Calculated properties

Pt5HfSc4 (P4/mmm) / r2SCAN / Sc 3d orbital occupancy per atom: 1.8 / occupied Sc 3d band centre relative to EF: -3.04 eV / Hf 5d orbital occupancy per atom: 2.9 / occupied Hf 5d band centre relative to EF: -3.74 eV / Pt 5d orbital occupancy per atom: 9.0 / occupied Pt 5d band centre relative to EF: -3.92 eV
CoSrAs2O7 (P2_1/c) / r2SCAN+U / F_vib including zero-point energy at 50 K: 71 meV per atom / F_vib including zero-point energy at 100 K: 69 meV per atom / F_vib including zero-point energy at 200 K: 59 meV per atom / F_vib including zero-point energy at 298 K: 41 meV per atom / F_vib including zero-point energy at 600 K: -49 meV per atom / F_vib including zero-point energy at 1000 K: -222 meV per atom